Calculated properties

At the r²SCAN level, monoclinic RuO(PO4) in C2/c (temperature: 600 K) shows a lattice thermal conductivity κL of 5.0 W m⁻¹ K⁻¹, a monoisotopic lattice thermal conductivity of 5.0 W m⁻¹ K⁻¹, a lattice thermal conductivity at a grain size of 100 nm of 4.1 W m⁻¹ K⁻¹, a thermal diffusivity due to phonons of 1.6 mm²/s, a volumetric heat capacity at constant volume of 3.09 MJ/(m³ K) and a heat-capacity-weighted anharmonic phonon linewidth as a percentage of frequency of 3.6.
According to r2SCAN+rVV10, trigonal CaI2(0001)/rhombohedral LaAlO3(01-12) has a minimum distance across the interface d_min of 3.15 Å.
According to r2SCAN with HSE06 band edges, Pt on La's site in BaLa2PtO5 in P4/mbm (in the growth that favours it most) has a ΔEf(q = 0) with the Fermi energy at the VBM of 2.50 eV, a ΔEf(q = -1) with the Fermi energy at the VBM of 3.48 eV, a ΔEf(q = -2) with the Fermi energy at the VBM of 5.26 eV and a ΔEf(q = -3) with the Fermi energy at the VBM of 7.33 eV.
According to r²SCAN, orthorhombic ZrMo2B4 in Immm has a ρλ figure of merit along the worst transport axis of 10.9 ×10⁻¹⁶ Ω m².